## tetragonal CuGe2Zr [P4/nmm], (001)-oriented surface, outermost layer Zr, subsurface Ge
r2SCAN results
vacuum work function: 3.15 eV

## triclinic Ca2La3N6Np [P-1]
r2SCAN results
occupation n_5d per La atom: 1.5
centre of gravity of the occupied La 5d states with respect to the Fermi energy: -2.54 eV
occupation n_4f per La atom: 0.2
centre of gravity of the occupied La 4f states with respect to the Fermi energy: -2.01 eV
occupation n_6d per Np atom: 1.8
centre of gravity of the occupied Np 6d states with respect to the Fermi energy: -3.00 eV

## Mg2AgAu [Fm-3m], 197Au Mössbauer spectrum
r2SCAN results
QS(Au): 0.00 mm/s

## tetragonal AgCuS4SiZn [I-4]
AFQMC results
cohesive energy E_c: 3.771 eV/atom

## Ca2SiS4 [Pnma], holes
HSE06+SOC results
Seebeck coefficient at 600 K and a carrier concentration of 1e+18 cm⁻³: 679 uV/K
Seebeck coefficient at 600 K and a carrier concentration of 1e+19 cm⁻³: 481 uV/K
Seebeck coefficient at 600 K and a carrier concentration of 1e+20 cm⁻³: 284 uV/K
Seebeck coefficient at 600 K and a carrier concentration of 1e+21 cm⁻³: 107 uV/K

## orthorhombic Ga6Mg5Zn [Immm]
r2SCAN results
modulus of rigidity: 24.1 GPa
Young's modulus (Y): 63.3 GPa
Poisson ratio: 0.32
D_calc: 4.66 g/cc
hydrostatic bulk modulus: 56.8 GPa
universal anisotropy: 0.42

## monoclinic Fe2Mn5 [C2/c]
PBEsol+DMFT results
long-time d-shell moment in the paramagnet (maximum over sites): 0.376 μ_B
maximum instantaneous local moment of a d shell: 2.067 μ_B
quasiparticle mass enhancement 1/Z: 1.485

## HfZrCN [Pmn21]
PBEsol results
θ_D^el: 547.9 K